Simulation summary

U₂O(PO₄)₂ (Cmce) by r2SCAN+U (remark: without LO-TO splitting) → highest Γ-point phonon frequency 1244 cm-1
NaY(BH₄)₄ (Cmcm) by r²SCAN (remark: has imaginary modes; without LO-TO splitting) → highest Γ-point phonon frequency 2586 cm-1
Tl₄BiSb₃ (I4/mmm), at the lattice parameters of In₄BiSb₃ by rVV10 (remark: without LO-TO splitting) → highest Γ-point phonon frequency 85 cm-1
InTe (Fm-3m), -2% uniaxial strain along [111] by GGA-PBEsol (remark: without LO-TO splitting) → highest Γ-point phonon frequency 92 cm-1
ordered LiIn₀.₅Ga₀.₅Se₂ (I4̄), at the lattice parameters of Li₂InGaS₄ by GGA-PBEsol (remark: without LO-TO splitting) → highest Γ-point phonon frequency 490 cm-1
SrYPt₂Ga₂ (P3̄m1) by HSE (remark: without LO-TO splitting) → highest Γ-point phonon frequency 203 cm-1
Au₅Si (P6̄2m) by SevenNet-l3i5 (machine-learned potential) (remark: doubtful: it relaxed to a cell whose proportions differ from the given one's by over 8%; without LO-TO splitting) → highest Γ-point phonon frequency 116 cm-1
TaMo₂ (P4/mmm) by PET-OMat-S (machine-learned potential) (remark: without LO-TO splitting) → highest Γ-point phonon frequency 249 cm-1
Ti₃Cu₄ (I4/mmm), -1% uniaxial strain parallel to [001] by EAM (force field) (remark: doubtful: it relaxed to a cell whose proportions differ from the given one's by over 8%; without LO-TO splitting) → highest Γ-point phonon frequency 276 cm-1
NaBaCdP (P4/nmm) by r²SCAN (remark: without LO-TO splitting) → highest Γ-point phonon frequency 206 cm-1
ScI₃ (R3̄), (0001) biaxial strain, ε = -1.5% by PET-OMat-S+D3(BJ) (machine-learned potential) (remark: without LO-TO splitting) → highest Γ-point phonon frequency 260 cm-1
ordered Mg₀.₅Zn₀.₅BeS₂ (P4̄2m), (001) biaxial strain, ε = +2% by r²SCAN (remark: without LO-TO splitting) → highest Γ-point phonon frequency 538 cm-1
Co₅Cu₂ (R3̄m) by GGA-PBEsol (remark: without LO-TO splitting) → highest Γ-point phonon frequency 309 cm-1
Ti₃Mo₃CN₅ (P3m1) by PET-OMat-S (machine-learned potential) (remark: without LO-TO splitting) → highest Γ-point phonon frequency 672 cm-1
COTe (R3m), +2% uniaxial strain parallel to [112̄0] by HSE06+D3 (remark: doubtful: the differences between the cells may be largely numerical noise or rounding; without LO-TO splitting) → highest Γ-point phonon frequency 2033 cm-1
PtGeSi (Imm2) by PET-OMat-S (machine-learned potential) (remark: without LO-TO splitting) → highest Γ-point phonon frequency 244 cm-1